Computed values

Task: estimate the r²SCAN result for Ni12As5 (I4/m).
Answer: unscreened plasma energy of the conduction electrons 3.15 eV, smallest eigenvalue of the unscreened plasma frequency tensor 2.90 eV, ħω of the lowest plasmon 19.28 eV, −ε′/ε″ (633 nm) 0.25, α$_{s}$ (opaque sample) 42 % and visible light transmittance of a 10 nm film 32 %